Simulation summary

Task: estimate the r2SCAN+rVV10 result for AgGaP2Se6 [P-31c, #163].
Answer: B/G 1.87, speed of longitudinal sound waves 3.26 km s⁻¹, transverse speed of sound 1.82 km s⁻¹, Debye-averaged speed of sound 2.03 km s⁻¹, Debye characteristic temperature 211 K and amorphous limit of the lattice thermal conductivity 0.47 W/mK

Task: estimate the r2SCAN+rVV10 result for Ba2NiP2 (barium nickel phosphide) [C2/m, #12] (remark: metallic, and in good metals electrons carry most of the heat).
Answer: B/G 1.75, speed of longitudinal sound waves 4.37 km s⁻¹, transverse speed of sound 2.49 km s⁻¹, Debye-averaged speed of sound 2.77 km s⁻¹, Debye characteristic temperature 282 K and amorphous limit of the lattice thermal conductivity 0.61 W/mK